First-principles data

When mobile electrons in BaSb2Xe5F22 (Fmmm, No. 69) is calculated with HSE06 + spin-orbit coupling, the Seebeck coefficient (1e+18 cm⁻³ doping, 300 K) is -524 uV/K, the Seebeck coefficient (1e+19 cm⁻³ doping, 300 K) is -328 uV/K, the Seebeck coefficient (1e+20 cm⁻³ doping, 300 K) is -149 uV/K and the Seebeck coefficient (1e+21 cm⁻³ doping, 300 K) is -24 uV/K.

When mobile electrons in Sr7ZrB6O18 (R-3, No. 148) is calculated with r2SCAN + spin-orbit coupling, the Seebeck coefficient (1e+18 cm⁻³ doping, 300 K) is -554 uV/K, the Seebeck coefficient (1e+19 cm⁻³ doping, 300 K) is -357 uV/K, the Seebeck coefficient (1e+20 cm⁻³ doping, 300 K) is -173 uV/K and the Seebeck coefficient (1e+21 cm⁻³ doping, 300 K) is -31 uV/K.

When mobile holes (h⁺) in silver arsenide AgAs2 (P21/c, No. 14) is calculated with r2SCAN + spin-orbit coupling (remark: The undoped crystal's own electrons and holes change the coefficient by 10 μV/K or more up to 10¹⁸ per cm³ at 600 K and up to 10¹⁹ at 900 K, and the second set's often at heavier doping and lower temperature too. Those values, of which some even have their sign reversed, hang on the gap, and on giving electrons and holes the same relaxation time. r2SCAN usually makes a gap too narrow. HSE06 gives these bands a gap of 0.95 eV), the Seebeck coefficient (1e+18 cm⁻³ doping, 300 K) is 430 uV/K, the Seebeck coefficient (1e+19 cm⁻³ doping, 300 K) is 245 uV/K, the Seebeck coefficient (1e+20 cm⁻³ doping, 300 K) is 140 uV/K and the Seebeck coefficient (1e+21 cm⁻³ doping, 300 K) is 56 uV/K.

When mobile electrons in silver copper aluminum sulfide AgCuAl2S4 (I-42m, No. 121) is calculated with r2SCAN + spin-orbit coupling, the Seebeck coefficient (1e+18 cm⁻³ doping, 300 K) is -319 uV/K, the Seebeck coefficient (1e+19 cm⁻³ doping, 300 K) is -140 uV/K and the Seebeck coefficient (1e+20 cm⁻³ doping, 300 K) is -38 uV/K.

We ran HSE06 + spin-orbit coupling on mobile electrons in tin tantalum oxide SnTaO3 (C2, No. 5) and found that its Seebeck coefficient (1e+18 cm⁻³ doping, 300 K) is -114 uV/K, its Seebeck coefficient (1e+19 cm⁻³ doping, 300 K) is -150 uV/K and its Seebeck coefficient (1e+20 cm⁻³ doping, 300 K) is -31 uV/K.

We ran HSE06 + spin-orbit coupling on mobile holes (h⁺) in ZrBa2GeO6 (Fm-3m, No. 225) and found that its Seebeck coefficient (1e+18 cm⁻³ doping, 300 K) is 737 uV/K, its Seebeck coefficient (1e+19 cm⁻³ doping, 300 K) is 539 uV/K, its Seebeck coefficient (1e+20 cm⁻³ doping, 300 K) is 343 uV/K and its Seebeck coefficient (1e+21 cm⁻³ doping, 300 K) is 160 uV/K.

When mobile electrons in beta-Li3BN2 is calculated with HSE06 + spin-orbit coupling, the Seebeck coefficient (1e+18 cm⁻³ doping, 300 K) is -529 uV/K, the Seebeck coefficient (1e+19 cm⁻³ doping, 300 K) is -333 uV/K, the Seebeck coefficient (1e+20 cm⁻³ doping, 300 K) is -150 uV/K and the Seebeck coefficient (1e+21 cm⁻³ doping, 300 K) is -37 uV/K.

When mobile electrons in C14H12CdN8S2 (P-1, No. 2) is calculated with r2SCAN + spin-orbit coupling (remark: The electrons are so heavy that they may hop rather than move in bands, which the calculation assumes), the Seebeck coefficient (1e+18 cm⁻³ doping, 300 K) is -709 uV/K, the Seebeck coefficient (1e+19 cm⁻³ doping, 300 K) is -510 uV/K, the Seebeck coefficient (1e+20 cm⁻³ doping, 300 K) is -311 uV/K and the Seebeck coefficient (1e+21 cm⁻³ doping, 300 K) is -111 uV/K.

When mobile holes (h⁺) in BaC2S2O6F6 (C2/c, No. 15) is calculated with r2SCAN + spin-orbit coupling (remark: The holes are so heavy that they may hop rather than move in bands, which the calculation assumes), the Seebeck coefficient (1e+18 cm⁻³ doping, 300 K) is 767 uV/K, the Seebeck coefficient (1e+19 cm⁻³ doping, 300 K) is 568 uV/K, the Seebeck coefficient (1e+20 cm⁻³ doping, 300 K) is 370 uV/K and the Seebeck coefficient (1e+21 cm⁻³ doping, 300 K) is 170 uV/K.

We ran HSE06 + spin-orbit coupling on mobile holes (h⁺) in Ba3BO3P (P63/mmc, No. 194) and found that its Seebeck coefficient (1e+18 cm⁻³ doping, 300 K) is 643 uV/K, its Seebeck coefficient (1e+19 cm⁻³ doping, 300 K) is 444 uV/K, its Seebeck coefficient (1e+20 cm⁻³ doping, 300 K) is 246 uV/K and its Seebeck coefficient (1e+21 cm⁻³ doping, 300 K) is 55 uV/K.

We ran r2SCAN + spin-orbit coupling on electrons in Ba2ZnSc(BO3)3 (P-1) and found that its Seebeck coefficient (1e+18 cm⁻³ doping, 300 K) is -445 uV/K, its Seebeck coefficient (1e+19 cm⁻³ doping, 300 K) is -252 uV/K, its Seebeck coefficient (1e+20 cm⁻³ doping, 300 K) is -91 uV/K and its Seebeck coefficient (1e+21 cm⁻³ doping, 300 K) is -8 uV/K.

We ran r2SCAN + spin-orbit coupling on mobile holes (h⁺) in ordered Mg0.5Zn0.5O (P3m1, No. 156) and found that its Seebeck coefficient (1e+18 cm⁻³ doping, 300 K) is 722 uV/K, its Seebeck coefficient (1e+19 cm⁻³ doping, 300 K) is 524 uV/K, its Seebeck coefficient (1e+20 cm⁻³ doping, 300 K) is 328 uV/K and its Seebeck coefficient (1e+21 cm⁻³ doping, 300 K) is 152 uV/K.

When electrons in SrBPO5 (P3121) is calculated with HSE06 + spin-orbit coupling, the Seebeck coefficient (1e+18 cm⁻³ doping, 300 K) is -401 uV/K, the Seebeck coefficient (1e+19 cm⁻³ doping, 300 K) is -210 uV/K and the Seebeck coefficient (1e+20 cm⁻³ doping, 300 K) is -67 uV/K.

We ran r2SCAN + spin-orbit coupling on mobile holes (h⁺) in IrPTe (P213, No. 198) (remark: The undoped crystal's own electrons and holes change the coefficient by 10 μV/K or more up to 10¹⁸ per cm³ at 900 K, and the second set's often at heavier doping and lower temperature too. Those values hang on the gap, and on giving electrons and holes the same relaxation time. r2SCAN usually makes a gap too narrow. HSE06 gives these bands a gap of 1.45 eV) and found that its Seebeck coefficient (1e+18 cm⁻³ doping, 300 K) is 528 uV/K, its Seebeck coefficient (1e+19 cm⁻³ doping, 300 K) is 332 uV/K, its Seebeck coefficient (1e+20 cm⁻³ doping, 300 K) is 155 uV/K and its Seebeck coefficient (1e+21 cm⁻³ doping, 300 K) is 50 uV/K.

We ran r2SCAN + spin-orbit coupling on mobile electrons in barium strontium oxide BaSr5O6 (C2/m, No. 12) and found that its Seebeck coefficient (1e+18 cm⁻³ doping, 300 K) is -517 uV/K, its Seebeck coefficient (1e+19 cm⁻³ doping, 300 K) is -321 uV/K, its Seebeck coefficient (1e+20 cm⁻³ doping, 300 K) is -142 uV/K and its Seebeck coefficient (1e+21 cm⁻³ doping, 300 K) is -37 uV/K.

When mobile electrons in SnZnCu2SeS3 (P1, No. 1) is calculated with r2SCAN + spin-orbit coupling (remark: The undoped crystal's own electrons and holes change the coefficient by 10 μV/K or more up to 10¹⁸ per cm³ at 600 K and up to 10¹⁹ at 900 K, and the second set's often at heavier doping and lower temperature too. Those values hang on the gap, and on giving electrons and holes the same relaxation time. r2SCAN usually makes a gap too narrow. HSE06 gives these bands a gap of 1.16 eV), the Seebeck coefficient (1e+18 cm⁻³ doping, 300 K) is -214 uV/K, the Seebeck coefficient (1e+19 cm⁻³ doping, 300 K) is -77 uV/K and the Seebeck coefficient (1e+20 cm⁻³ doping, 300 K) is -48 uV/K.

We ran HSE06 + spin-orbit coupling on holes in Sr6CaHf(BO3)6 (R-3) (remark: The holes are so heavy that they may hop rather than move in bands, which the calculation assumes) and found that its Seebeck coefficient (1e+18 cm⁻³ doping, 300 K) is 766 uV/K, its Seebeck coefficient (1e+19 cm⁻³ doping, 300 K) is 568 uV/K, its Seebeck coefficient (1e+20 cm⁻³ doping, 300 K) is 369 uV/K and its Seebeck coefficient (1e+21 cm⁻³ doping, 300 K) is 164 uV/K.

We ran HSE06 + spin-orbit coupling on mobile electrons in lautite (CuAsS) (Pnma, No. 62) and found that its Seebeck coefficient (1e+18 cm⁻³ doping, 300 K) is -443 uV/K, its Seebeck coefficient (1e+19 cm⁻³ doping, 300 K) is -258 uV/K, its Seebeck coefficient (1e+20 cm⁻³ doping, 300 K) is -132 uV/K and its Seebeck coefficient (1e+21 cm⁻³ doping, 300 K) is -35 uV/K.

We ran HSE06 + spin-orbit coupling on mobile electrons in InAgSeS (Cc, No. 9) and found that its Seebeck coefficient (1e+18 cm⁻³ doping, 300 K) is -240 uV/K, its Seebeck coefficient (1e+19 cm⁻³ doping, 300 K) is -86 uV/K and its Seebeck coefficient (1e+20 cm⁻³ doping, 300 K) is -24 uV/K.

We ran r2SCAN + spin-orbit coupling on holes in HP-Bi2O3 (P31c) and found that its Seebeck coefficient (1e+18 cm⁻³ doping, 300 K) is 626 uV/K, its Seebeck coefficient (1e+19 cm⁻³ doping, 300 K) is 429 uV/K, its Seebeck coefficient (1e+20 cm⁻³ doping, 300 K) is 242 uV/K and its Seebeck coefficient (1e+21 cm⁻³ doping, 300 K) is 89 uV/K.

When mobile electrons in AlAgSeS (I212121, No. 24) is calculated with HSE06 + spin-orbit coupling, the Seebeck coefficient (1e+18 cm⁻³ doping, 300 K) is -294 uV/K, the Seebeck coefficient (1e+19 cm⁻³ doping, 300 K) is -121 uV/K and the Seebeck coefficient (1e+20 cm⁻³ doping, 300 K) is -32 uV/K.

When electrons in Ag2Cu2TiS4 (I-42m) is calculated with r2SCAN + spin-orbit coupling, the Seebeck coefficient (1e+18 cm⁻³ doping, 300 K) is -660 uV/K, the Seebeck coefficient (1e+19 cm⁻³ doping, 300 K) is -462 uV/K, the Seebeck coefficient (1e+20 cm⁻³ doping, 300 K) is -268 uV/K and the Seebeck coefficient (1e+21 cm⁻³ doping, 300 K) is -107 uV/K.

When mobile holes (h⁺) in calcium indium phosphide Ca3In2P4 (Pnnm, No. 58) is calculated with HSE06 + spin-orbit coupling, the Seebeck coefficient (1e+18 cm⁻³ doping, 300 K) is 373 uV/K, the Seebeck coefficient (1e+19 cm⁻³ doping, 300 K) is 188 uV/K, the Seebeck coefficient (1e+20 cm⁻³ doping, 300 K) is 67 uV/K and the Seebeck coefficient (1e+21 cm⁻³ doping, 300 K) is 31 uV/K.

When mobile holes (h⁺) in potassium hafnium fluoride K2HfF6 (C2/c, No. 15) is calculated with r2SCAN + spin-orbit coupling (remark: The holes are so heavy that they may hop rather than move in bands, which the calculation assumes), the Seebeck coefficient (1e+18 cm⁻³ doping, 300 K) is 797 uV/K, the Seebeck coefficient (1e+19 cm⁻³ doping, 300 K) is 599 uV/K, the Seebeck coefficient (1e+20 cm⁻³ doping, 300 K) is 400 uV/K and the Seebeck coefficient (1e+21 cm⁻³ doping, 300 K) is 200 uV/K.